First-principles data

[r²SCAN] Hf₆FeZn₂ (P-62m, hexagonal): average Bader volume of Hf = 18.1 Å³, average Bader volume of Fe = 20.1 Å³, average Bader volume of Zn = 21.6 Å³
[r²SCAN] Ca₂Au₆Ge (P-3m1, trigonal): average Bader volume of Ca = 13.3 Å³, average Bader volume of Au = 23.7 Å³, average Bader volume of Ge = 15.6 Å³
[r²SCAN] NaCrP₂S₆ (P2₁/c, monoclinic): average Bader volume of Na = 10.5 Å³, average Bader volume of Cr = 9.9 Å³, average Bader volume of P = 10.9 Å³, average Bader volume of S = 30.6 Å³
[r²SCAN] Ba₂Au₄ZnGe₃ (P-4m2, tetragonal): average Bader volume of Ba = 25.2 Å³, average Bader volume of Au = 25.5 Å³, average Bader volume of Zn = 15.6 Å³, average Bader volume of Ge = 19.4 Å³